- Al2CrO4 (Imma): r2SCAN+U+rVV10 density 4.16 g/cm³, energy above competing phases 171 meV/atom
- fluorite-type NbH₂ (Fm3̄m): r²SCAN density 6.71 g/cm³, energy above competing phases -132 meV/atom, cohesive energy 3.97 eV/atom, states at Fermi level 0.31 per eV per atom [experimental value: cohesive energy 4.13 eV per atom]